First-principles data

Task: estimate the r2SCAN result for rhombohedral SrSiH (R$\bar{3}$m).
Answer: real dielectric function ε$_{1}$(633 nm) 8.3 and imaginary part of the relative permittivity at 633 nm 6.7

Q: What does r2SCAN give for orthorhombic Au$_{3}$Y$_{2}$Si (Pmm2)?
A: The real dielectric function ε$_{1}$(633 nm) is -3.6 and the imaginary part of the relative permittivity at 633 nm is 16.

Q: What does r2SCAN give for TiAs2 (Pnma)?
A: The real dielectric function ε$_{1}$(633 nm) is 17 and the imaginary part of the relative permittivity at 633 nm is 28.

Q: What does r2SCAN give for FeCo7 (Immm)?
A: The real dielectric function ε$_{1}$(633 nm) is -0.55 and the imaginary part of the relative permittivity at 633 nm is 11.